Simulation summary

compound; symmetry; method; Ba 5d contribution to N(EF) in states per eV per Ba atom; Y 4d contribution to N(EF) in states per eV per Y atom; Si 3p contribution to N(EF) in states per eV per Si atom
BaYSi2; Cmcm, no. 63; r²SCAN; 0.19; 0.19; 0.052